Computed values

Crystal, Symmetry, System, Theory, Remark, Result
tetragonal CuGaTe₂, I4₁/amd, -, PBEsol+D3(BJ), -, density of states within about 0.2 eV of the Fermi level 0.518 states/eV per atom
Hf2ZrC3, I4/mmm, -, optB88-vdW, -, density of states within about 0.2 eV of the Fermi level 0.132 states/eV per atom
rock-salt HfC, -, -, AM05, -, density of states within about 0.2 eV of the Fermi level 0.145 states/eV per atom
δ′-LiAl3, Pm-3m, -, SCAN, -, density of states within about 0.2 eV of the Fermi level 0.301 states/eV per atom; mean Fermi velocity 12.16 10⁵ m/s
Nb, -, "(001) surface, 9.9 Å thin film", PBE, -, density of states within about 0.2 eV of the Fermi level 1.038 states/eV per atom
trigonal CaZn₂Sb₂, P3̄m1, +2% (0001) biaxial strain, AM05, doubtful, density of states within about 0.2 eV of the Fermi level 0.059 states/eV per atom
hexagonal YSi₂, P6/mmm, in the YGa₂ lattice, PBEsol, -, "density of states within about 0.2 eV of the Fermi level 0.620 states/eV per atom; mean Fermi velocity 6.686 10⁵ m/s; Drude plasma energy (mean over directions) 6.787 eV; Drude plasma energy (in the basal plane) 7.486 eV; Drude plasma energy (along c) 5.109 eV; resistivity times mean free path, ρλ (mean over directions) 8.160 10⁻¹⁶ Ω m²"
cubic BaZn, Pm3̄m, -, rSCAN, -, density of states within about 0.2 eV of the Fermi level 0.752 states/eV per atom; mean Fermi velocity 6.292 10⁵ m/s